Simulation summary

molybdenum silicide (MoSi) in Cmcm was studied in AM05, where its mean atomic volume equals 13.8 Å³/atom.

Cu2AsSeS2 in Cmc21 was studied in r²SCAN, where its mean atomic volume equals 20.4 Å³/atom.

Within GGA-PBEsol, Ga4Sb3P in P-43m is found to have a mean atomic volume of 26.2 Å³/atom.

W2Co6AlCu3 in I4mm was studied in PET-OMat-S (machine-learned potential), where its mean atomic volume equals 12.0 Å³/atom.

Within r²SCAN, TlVO2(TeO3) in Pna21 is found to have a mean atomic volume of 15.6 Å³/atom.

Within r²SCAN, sodium ruthenium niobium oxide (Na2RuNbO6) in P21/c is found to have a mean atomic volume of 11.3 Å³/atom.

Within PET-OMAD-S+D3(BJ) (machine-learned potential), C7H8N4Te in P21 is found to have a mean atomic volume of 10.3 Å³/atom.

cadmium manganese sulfide (CdMnS2) in Cm was studied in MACE-MPA-0+D3(BJ) (machine-learned potential), where its mean atomic volume equals 23.2 Å³/atom.